PBEsol run on copper zinc tin selenide in I-42m, No. 121, +2% (110) biaxial strain finished: computed band gap = 0.00 eV [experiment: unstrained Cu2ZnSnSe4 (kesterite): band gap = 1.0 eV (direct)]
r²SCAN run on Ca10InNb5O24 in P1, No. 1 finished: computed band gap = 3.46 eV
r²SCAN run on Sc3Ta2NbC6 in C2/m finished: computed band gap = 0.00 eV
HSE06 run on Rb2TlInCl4 in P2/m finished: computed band gap = 3.73 eV
HSE06 run on CaAg2RuF8 in P2/m finished: computed band gap = 2.11 eV
HSE06 run on K5PoO6 in C2/m, No. 12 finished: computed band gap = 0.57 eV
M06-SX run on CaY2Al9 in R-3m, No. 166 finished: computed band gap = 0.00 eV
r2SCAN+U run on Ce3NpO8 in R-3m, No. 166 finished: computed band gap = 0.90 eV
HSE06 run on NaAmO2(CO3) in P63/mmc finished: computed band gap = 2.23 eV
HSE06 run on beta-K2SO4-type dibarium silicate finished: computed band gap = 6.42 eV
HSE06 run on Sb2SiTe4 in R-3m, No. 166 finished: computed band gap = 0.39 eV
HSE06 run on Pd5Au in P4/mmm, No. 123 (remark: doubtful: it relaxed to a cell whose proportions differ from the given one's by over 8%) finished: computed band gap = 0.00 eV